GGA-PBEsol gives Sc3MnIn2 (P4/mmm) a lowest q = 0 optical phonon frequency ν_opt (minus sign if imaginary) of 77.18 cm⁻¹. r2SCAN meta-GGA predicts that CaGeTe2 (No. 166) has a lowest q = 0 optical phonon frequency ν_opt (minus sign if imaginary) of 42.52 cm⁻¹, a mean clamped-ion dielectric constant of 11.93 and a direction-averaged n(0) of 3.454. HSE06 hybrid DFT gives Fr2Mn2BrCl5 (No. 38) (uniaxially strained by +2.4% along [100], zero transverse strain) (remark: not the ground state) a lowest q = 0 optical phonon frequency ν_opt (minus sign if imaginary) of 13.93 cm⁻¹. CAM-B3LYP predicts that Ca2AgAuO4 (No. 12) has a lowest q = 0 optical phonon frequency ν_opt (minus sign if imaginary) of 73.30 cm⁻¹. GGA-PBEsol gives NaHS (Pmc21) a lowest q = 0 optical phonon frequency ν_opt (minus sign if imaginary) of 20.30 cm⁻¹, a mean clamped-ion dielectric constant of 2.671 and a direction-averaged n(0) of 1.634. GGA-PBEsol gives ordered GaP0.625Sb0.375 (No. 6) a lowest q = 0 optical phonon frequency ν_opt (minus sign if imaginary) of 32.54 cm⁻¹. GGA-PBEsol predicts that InAlS2 (C2/c) has a lowest q = 0 optical phonon frequency ν_opt (minus sign if imaginary) of 25.58 cm⁻¹. GGA-PBEsol gives Nb2MoZn (No. 123) (-2.25% uniaxial strain parallel to [110]) a lowest q = 0 optical phonon frequency ν_opt (minus sign if imaginary) of 133.4 cm⁻¹. GGA-PBEsol predicts that WCu4 (No. 139) has a lowest q = 0 optical phonon frequency ν_opt (minus sign if imaginary) of 94.16 cm⁻¹. r2SCAN meta-GGA gives Cu2B2S3Se (No. 5) (ε_biax = -2% in the (001) plane) a lowest q = 0 optical phonon frequency ν_opt (minus sign if imaginary) of 84.48 cm⁻¹, a mean clamped-ion dielectric constant of 8.181 and a direction-averaged n(0) of 2.860. GGA-PBEsol gives Li2PbGeCl6 (No. 146) a lowest q = 0 optical phonon frequency ν_opt (minus sign if imaginary) of 59.39 cm⁻¹, a mean clamped-ion dielectric constant of 4.096, a direction-averaged n(0) of 2.024 and a n_e − n_o of -0.011. optPBE-vdW gives CuAl5 (No. 47) a lowest q = 0 optical phonon frequency ν_opt (minus sign if imaginary) of 84.38 cm⁻¹. HSE06 hybrid DFT gives cubic hafnium(IV) nitride (+1.5% uniaxial strain parallel to [110]) a lowest q = 0 optical phonon frequency ν_opt (minus sign if imaginary) of 91.18 cm⁻¹. r2SCAN meta-GGA gives HfAgGa (No. 187) (in the HfPdGa lattice) a lowest q = 0 optical phonon frequency ν_opt (minus sign if imaginary) of 91.89 cm⁻¹. GGA-PBEsol gives TiPd5Si4 (No. 123) a lowest q = 0 optical phonon frequency ν_opt (minus sign if imaginary) of 25.41 cm⁻¹. PET-MAD-S 1.6 (machine-learned potential) predicts that Ca2AgAu4Sb3 (No. 115) has a lowest q = 0 optical phonon frequency ν_opt (minus sign if imaginary) of 17.22 cm⁻¹.